Computed values

compound, space group, case, theory, remark, result
PtSnO4, "I41md, no. 109", -, r2SCAN + spin-orbit coupling, "The undoped crystal's own electrons and holes change the coefficient by 10 μV/K or more up to 10¹⁸ per cm³ at 900 K, and the second set's often at heavier doping and lower temperature too. Those values hang on the gap, and on giving electrons and holes the same relaxation time. r2SCAN usually makes a gap too narrow. HSE06 gives these bands a gap of 2.63 eV", intrinsic thermopower at 900 K -577 uV/K
InGa2Al2N5, "I-4m2, no. 119", -, DFT-r2SCAN, -, softest optical mode frequency at q = 0 (negative if unstable) 106.5 1/cm; average κL at room temperature 72.89 W/m·K; κL perpendicular to c at room temperature 91.18 W/m·K; lattice thermal conductivity (κxx + κyy + κzz)/3 at room temperature with one isotope per element 77.32 W/m·K
TlAtBr4, "C2/c, no. 15", -, r2SCAN+rVV10, -, EFG Vzz (Tl) -2.69 ×10²¹ V/m²; electric field gradient asymmetry η at the thallium nucleus 0.89; EFG Vzz (At) 380 ×10²¹ V/m²; electric field gradient asymmetry η at the astatine nucleus 0.01
SrMnP2O7, P21/c, at 300 K, r2SCAN+U, -, "lattice thermal conductivity κL in the a direction 2.4 W/m·K; κL,b 2.2 W/m·K; lattice part of the thermal conductivity along c 1.8 W/m·K"
apatite-type Ba5Os3O15Cl, -, -, DFT-r2SCAN, -, magnitude of ms(Os) with SOC 0.33 μB; net spin moment with SOC 2.91 μB per formula unit
ZrCuSiP, "P4/nmm, no. 129", -, DFT-r2SCAN, -, Zr 4d PDOS at EF (states/eV/Zr atom) 0.26; Cu 3d PDOS at EF (states/eV/Cu atom) 0.037; Si 3p PDOS at EF (states/eV/Si atom) 0.11; P 3p PDOS at EF (states/eV/P atom) 0.088
MnRhZnGa, F-43m, -, DFT-r2SCAN, -, reflectance trough wavelength 420 nm; reflectivity at the dip wavelength 34 %
GeSSe, "Pccm, no. 49", -, DFT (LDA), -, electron band mass 0.39 mₑ